First-principles data

| formula | space group | method | remark | magnetic moment [μB/formula unit] |
|---|---|---|---|---|
| hexagonal LiPt intermetallic | P-6m2, #187 | r²SCAN | - | 0.00 |
| monoclinic RhCoRu₂Ni₂ intermetallic | Cm, #8 | SOGGA | another spin order may be lower | 2.36 |
| Nb3SeS3 | P21/m | r²SCAN+rVV10 | - | 0.00 |
| orthorhombic Li₃Mg₂Sn₃ intermetallic | Immm, #71 | r²SCAN+rVV10 | - | 0.00 |